Calculations on O2 Rb1 Tl1 (R-3m) with DFT-HSE06 yield a total (electronic + ionic) dielectric constant of 13.9.
Calculations on P2 Rb2 Si1 (Ibam) with r2SCAN+rVV10 yield a total (electronic + ionic) dielectric constant of 8.5.
With r2SCAN+D4, we obtain for C2 O5 Ti1 (Imm2) a total (electronic + ionic) dielectric constant of 9.0.
With DFT-r2SCAN, we obtain for Cs1 F3 Ge1 (R3m) a total (electronic + ionic) dielectric constant of 10.8.